First-principles data

When melt-quenched amorphous Ge0.26Si0.39Te0.35 is calculated with r2SCAN+rVV10 (remark: a learned potential made the glass; this method failed its lab check; its conductivities tend to be low), the thermal conductivity (Allen-Feldman, 300 K) is 0.178 W m⁻¹ K⁻¹ and the thermal diffusivity at room temperature is 0.133 mm²/s.
We ran r2SCAN+rVV10 on Cs2CaCl4 (space group No. 139) and found that its hull distance is 7 meV atom⁻¹, its cohesive energy is 3.87 eV/atom and its mass density is 3.05 g cm⁻³.
We ran MACE-MPA-0 (machine-learned potential) on ScCuOS (space group No. 166) and found that its compression modulus is 113 GPa.
When C3H12AlN (space group R3m) (at 3 GPa) is calculated with r2SCAN+D3(BJ), the volume is 7.8 A^3/atom.